r2SCAN gives tetragonal SrAg<sub>2</sub>Si<sub>2</sub> (space group I4/mmm) a theoretical density of 5.91 g/cm3, a signed distance to the hull of all other phases (positive above) of 9 meV per atom, an energy of cohesion of 3.68 eV atom⁻¹ and a DOS at the Fermi level of 0.28 per eV per atom. As measured, SrAg2Si2 (I4/mmm) has a density of 5.94 g/cm³ (ThCr2Si2 type, X-ray density, X-ray diffraction).
r2SCAN gives orthorhombic CuAl<sub>2</sub>PN<sub>4</sub> (space group Pmn2<sub>1</sub>) a net magnetization of 0.0 μ_B/atom.
r2SCAN predicts that 2H-silver aluminum oxide has a theoretical density of 6.29 g/cm3, a signed distance to the hull of all other phases (positive above) of -59 meV per atom and an energy of cohesion of 5.22 eV atom⁻¹.
vdW-DF-cx gives an ultrathin sheet of 2H-tantalum(IV) sulfide (4L) a cleaving energy of 0.5 J/m2.
LDA predicts that cubic ScCuSn (space group F-43m) has a density of states within about 0.2 eV of the Fermi energy of 0.158 states/eV per atom, a mean Fermi speed of 3.822 10⁵ m/s, an arithmetic mean of the Voigt and Reuss shear moduli of 63.93 GPa, a Hill Young's modulus E<sub>H</sub> of 159.6 GPa, an elastic stiffness coefficient c<sub>11</sub> of 189.2 GPa and an elastic stiffness coefficient c<sub>12</sub> of 63.83 GPa.
PBE predicts that Li2TiF6 (space group P42/mnm) (-1.5% uniaxial strain along [100], other dimensions held) has a static dielectric constant of 10.
r2SCAN gives tetragonal Ti<sub>2</sub>TcRu (space group P4/mmm) a room-temperature resistivity of 10 micro-ohm cm.
r2SCAN predicts that orthorhombic BaPrNiO<sub>4</sub> (space group Amm2) has a theoretical density of 6.99 g/cm3 and a signed distance to the hull of all other phases (positive above) of 21 meV per atom.
HSE06 predicts that orthorhombic Ba<sub>2</sub>SrSb<sub>2</sub> (space group Pnma) has a calculated lowest direct bandgap of 1.23 eV.
GW (G₀W₀@r2SCAN) predicts that beta-GaO(OH) (space group Pmn21) has a calculated band gap E<sub>g</sub> of 6.0 eV. As measured, GaO(OH) (α, orthorhombic, Pnma) has an optical gap of 5.27 eV (direct allowed, sol-gel film on quartz annealed at 300 C, UV-VIS absorption).
MACE-MPA-0 (machine-learned potential) gives the (001) surface of WMo2Si6 (space group Immm) (9.6 Å film) a surface energy of 2.7 J/m2.
r2SCAN predicts that orthorhombic MgNiAl<sub>2</sub> (space group Cmcm) has a shear modulus of 51 GPa and a modulus of elasticity of 129 GPa.